[r2SCAN+rVV10] C26H22CuN8O12 (P-1): magnetisation = 0.018 T
[DFT (r2SCAN)] Cu5Sn (F-43m): states at the Fermi level = 0.41 per eV per atom
[DFT (r2SCAN)] Hf4C3O (Cmmm): mass that the first step takes up as Mg = 1.3 %
[DFT (r2SCAN)] Ba1.5Sr0.5In2O5 (Ima2), random-alloy phase: volume = 16.7 Å³/atom
[DFT (r2SCAN)] Ca2Ge3O8 (C2/m): energy above hull = 18 meV/atom, cohesive energy = 5.33 eV/atom, density = 4.68 g/cm³
[r2SCAN+D3(BJ)] C2N2 (Pbca), at 0.5 GPa: volume = 15.1 Å³/atom
[DFT (r2SCAN)] half-Heusler MgNiBi (F-43m): states at the Fermi level per eV per atom of its element (Ni 3d) = 0.59, states at the Fermi level per eV per atom of its element (Bi 6s) = 0.032, states at the Fermi level per eV per atom of its element (Bi 6p) = 0.59
[r2SCAN+rVV10] MgAl2Te4 (I-4): electron mass (in the ab plane) = 0.57 m_e, electron mass (along c) = 0.51 m_e
[HSE06 + SOC] Zn2Ta2O7 (C2/m), electrons: Seebeck coefficient at 300 K (doping 1e+18 per cm³) = -540 μV/K, Seebeck coefficient at 300 K (doping 1e+19 per cm³) = -343 μV/K, Seebeck coefficient at 300 K (doping 1e+20 per cm³) = -160 μV/K, Seebeck coefficient at 300 K (doping 1e+21 per cm³) = -45 μV/K
[r2SCAN+D3(BJ)] In2BiSb3Te9 (Cm), two-dimensional (2D) nanosheet, 1 layer thick: cleavage energy = 0.32 J/m2
[DFT (r2SCAN)] SrAlSi (I41md): mean Bader charge (Sr) = 1.32 e, mean Bader charge (Al) = 1.00 e, mean Bader charge (Si) = -2.32 e
[DFT (r2SCAN)] CuMg3Y2 (P63/mmc): unscreened plasma energy of free electrons = 3.14 eV, least unscreened plasma energy over polarisations = 2.73 eV, lowest plasmon = 11.49 eV, plasmonic quality −ε1/ε2 at 633 nm = 0.71, sunlight absorbed by an opaque piece = 34 %, daylight through a 10 nm film = 42 %
[r2SCAN + SOC] AuV4GeN2 (P-6m2): orbital moments (spins along c, Au) = 0.027 μB, orbital moments (spins along a, Au) = 0.019 μB
[DFT (r2SCAN)] LiSrIn4 (Immm): formation energy = -0.43 eV/atom
[rev-vdW-DF2] HRhS2 (Pmn21): formation energy = -0.42 eV/atom
[HSE06 + SOC] Sn4CaSr3O12 (Pm), CB electrons: Seebeck coefficient at 900 K (doping 1e+18 per cm³) = -503 μV/K, Seebeck coefficient at 900 K (doping 1e+19 per cm³) = -308 μV/K, Seebeck coefficient at 900 K (doping 1e+20 per cm³) = -132 μV/K
[DFT (r2SCAN)] Pb2(C2O4)Cl2 (C2/m): bulk over shear modulus = 1.89, longitudinal sound speed = 3.27 km/s, transverse sound speed = 1.82 km/s, mean sound speed = 2.03 km/s, Debye temperature = 237 K, minimum lattice thermal conductivity = 0.59 W/(m K)
[DFT (r2SCAN)] Zr2Ru4Ga3 (C2/m): magnetisation = 0.027 T, spin polarisation at Fermi level = 51 %
[r2SCAN+rVV10] PuAc2Na3Se6 (C2/m): magnetisation = 0.17 T
[r2SCAN+rVV10] CuAt (I4/m): volume = 31.1 Å³/atom
[DFT (r2SCAN)] Ni3Y2Si5 (Ibam), (110) surface plane, outermost layer half a plane of Y, subsurface 2 Si: work function = 4.03 eV
[r2SCAN+rVV10 with HSE06 band edges] InBiBa2Se5 (Cmc21), point defect F_Se, under growth conditions most conducive to the defect, on the 4a site at (0, 0.5, 0.91): formation energy with Fermi level at valence band top (charge +1) = 0.04 eV, formation energy with Fermi level at valence band top (charge -1) = 3.01 eV
[DFT (r2SCAN)] PtPd2CdO6 (Cmmm): states at the Fermi level = 0.12 per eV per atom
[HSEsol] Tl5NdS4 (C2/m) (remark: 4f levels left out): computed least direct gap = 1.82 eV, computed band gap with spin-orbit coupling = 0.88 eV